Computed values

| Crystal | Space group | Case | Theory | Result |
|---|---|---|---|---|
| In₂Ga₂AsSbP₂ | Pm | - | DFT-HSE06 | lowest zone-center optical phonon frequency (negative if imaginary) 49.95 cm^-1 |
| MgTi2Rh3 | P4/mmm | - | DFT-PBEsol | lowest zone-center optical phonon frequency (negative if imaginary) 102.2 cm^-1; phonon resistivity ρ_ph perpendicular to c at T = 300 K 34.27 μΩ cm; phonon-induced electrical resistivity in the c direction at 300 K 111.4 μΩ cm; electron-phonon coupling constant λ 0.562; average distance an electron travels between collisions at 300 K 6.258 nm |
| BiRhI₆ | C2 | uniaxially strained by -1.5% along [100] | r²SCAN+D3(BJ) | lowest zone-center optical phonon frequency (negative if imaginary) 19.81 cm^-1 |
| PtAg₃ | Pm3̄m | uniaxially strained by +1% along [001] | DFT-PBEsol | lowest zone-center optical phonon frequency (negative if imaginary) 115.8 cm^-1 |